Ti₂SiC MAX phase by OFR2 -> volume of the conventional unit cell (Z = 2) 102.1 Å³
CoCu₄ (C2/m) by PET-OMat-S (machine-learned potential) -> volume of the conventional unit cell 115.9 Å³, number of atoms in the cell 10